rhombohedral Ca$_{2}$Pd$_{3}$Au intermetallic [#166]
functional: r2SCAN+SOC
density of states within about 0.2 eV of the Fermi level: 0.417 states/eV per atom

monoclinic ordered Hf$_{0.5}$Ti$_{0.5}$GeSi [#5]
functional: DFT-HSE06
density of states within about 0.2 eV of the Fermi level: 0.290 states/eV per atom

Sc2Pd2AgAu [Amm2]
functional: DFT-PBEsol
density of states within about 0.2 eV of the Fermi level: 0.601 states/eV per atom

Y4AuAsSe2 [P2/m], +1.6% uniaxial strain along [010], other dimensions held
functional: DFT-PBEsol
density of states within about 0.2 eV of the Fermi level: 0.528 states/eV per atom
energy relative to the unstrained cell: 2.359 meV/atom
uniaxial stress, positive in tension: 2.041 GPa